ordered Ag2Te0.5Se0.5 (space group No. 99) was studied in SCAN+rVV10, where its theoretical lowest direct band-gap energy E_dir equals 1.439 eV.